Q: What does PET-OMAD-S+D3(BJ) (machine-learned potential) give for Al4 Ga1 In2 N8 Sc1 [Cm]?
A: The unit-cell volume is 384.4 Å³ and the number of formula units Z is 2.

Task: estimate the DFT (r2SCAN) result for As1 Ba1 Bi2 [C2/m].
Answer: volume of the conventional unit cell 565.3 Å³, number of atoms in the cell 16 and volume per atom 35.33 Å³

Task: estimate the DFT (r2SCAN) result for As15 Bi1 Ga16 [I-43m].
Answer: unit cell volume (Z = 2) 1487 Å³

Task: estimate the DFT (r2SCAN) result for Al2 P1 [C2/m].
Answer: volume of the unit cell (12 atoms) 201.4 Å³

Task: estimate the HSEsol result for Ge5SeS4 [C2/m].
Answer: cell volume V 390.8 Å³ and number of formula units Z 2

Q: What does DFT-PBEsol give for Al1 B1 In2 P4 [I-42m]?
A: The volume of the unit cell (Z = 2) is 319.7 Å³.

Task: estimate the DFT-PBEsol result for MgZn5Te6 [P3m1].
Answer: cell volume (12 atoms) 345.5 Å³

Task: estimate the DFT-PBEsol result for cubic SrHfO3 [Pm-3m].
Answer: volume of the unit cell 69.66 Å³ and number of formula units Z 1